Within GGA-PBEsol, tetragonal SnCaLi2S4 in I-42m, #121 is found to have a total magnetic moment per formula unit of 0.00 μB. hexagonal AgGdGe in P-62m, #189 was studied in r²SCAN, where its total magnetic moment per formula unit equals 0.00 μB. Within r2SCAN+U+rVV10, triclinic Cu5AgCl12 in P-1, #2 is found to have a magnetic moment of 0.00 μB per formula unit. rhombohedral AlLiK2F6 in R-3m, #166 was studied in r2SCAN+rVV10, where its magnetic moment equals 0.00 μB/formula unit. tetragonal CsGeIBr2 in P4bm, #100 was studied in r2SCAN+rVV10, where its net moment equals 0.00 μB per formula unit. Within r²SCAN, CaRuO3 in I4/mcm is found to have a magnetic moment of 2.0 μB per formula unit. Within r²SCAN, monoclinic WTi2B6 in C2/m, #12 is found to have a total magnetic moment per formula unit of 0.00 μB. orthorhombic Zr3Si3TeSe2 in Cmm2, #35 was studied in r2SCAN+rVV10, where its net moment equals 0.00 μB per formula unit. tetragonal SnLa2Se in I41/amd, #141 was studied in r²SCAN, where its net moment per formula unit equals 0.00 μB. FeLa2BiO6 in R-3 was studied in r2SCAN+rVV10 (remark: another spin order may be lower), where its magnetic moment equals 5.0 μB/formula unit. monoclinic Zn2AlO6As in Cm, #8 was studied in r2SCAN+rVV10, where its net moment equals 0.00 μB per formula unit. nickeline (NiAs) in P63/mmc, #194 was studied in r²SCAN, where its net magnetic moment per formula unit equals 0.00 μB. TaNbN in P4/nmm was studied in r²SCAN, where its total magnetic moment equals 0.00 μB/formula unit. Within r²SCAN, triclinic V2TiNa2Se6 in P-1, #2 is found to have a total spin moment of 4.00 μB/formula unit. trigonal VBrCl in P3m1, #156 was studied in r2SCAN+rVV10, where its magnetic moment per formula unit equals 0.00 μB. orthorhombic Ru2Ba2O7 in Ima2, #46 was studied in r²SCAN, where its magnetic moment equals 0.00 μB per formula unit. Within HSE06, monoclinic MoCuO4 in C2/c, #15 is found to have a magnetic moment per formula unit of 1.00 μB. Within r²SCAN, tetragonal ZnZr3 in I4/mmm, #139 is found to have a total magnetic moment per formula unit of 0.00 μB. Within r²SCAN, monoclinic Dy5Si2BO13 in Pm, #6 (remark: 4f moments left out) is found to have a net magnetic moment of 0.00 μB/formula unit. austenitic GaFeNi2 was studied in r²SCAN, where its total spin moment equals 3.75 μB per formula unit. cubic BiNa3Te4 in I-43m, #217 was studied in r2SCAN+rVV10, where its net moment equals 0.00 μB/formula unit. Within r²SCAN, hexagonal Pd6WV in P-6m2, #187 is found to have a total magnetic moment per formula unit of 1.43 μB. Bi2InS4 in R-3m was studied in r2SCAN+rVV10, where its magnetic moment equals 0.00 μB per formula unit. rhombohedral Bi2Co2BaO8 in R-3, #148 was studied in PBE+U, where its total spin moment equals 0.00 μB/formula unit. Within r2SCAN+rVV10, olivine-type Mn2GeTe4 is found to have a total spin moment of 0.01 μB/formula unit. Within r²SCAN, orthorhombic Be2Pt2Mn in Immm, #71 is found to have a net magnetic moment per formula unit of 0.00 μB. Within r²SCAN, rhombohedral Zr2NaAsTe2 in R-3m, #166 is found to have a magnetic moment of 0.00 μB per formula unit. rhombohedral GaFe6 in R-3m, #166 was studied in HSE06, where its net magnetic moment equals 16.35 μB/formula unit. triclinic V2Ba2O7 in P-1, #2 was studied in r2SCAN+U, where its magnetic moment per formula unit equals 0.00 μB. Within r²SCAN, tetragonal Al2SiO5 in I41/amd, #141 is found to have a net magnetic moment per formula unit of 0.00 μB. hexagonal MnZr6Te2 in P-62m, #189 was studied in GGA-PBE, where its magnetic moment equals 1.46 μB/formula unit. trigonal GaBaSiH in P3m1, #156 was studied in r²SCAN, where its magnetic moment equals 0.00 μB/formula unit.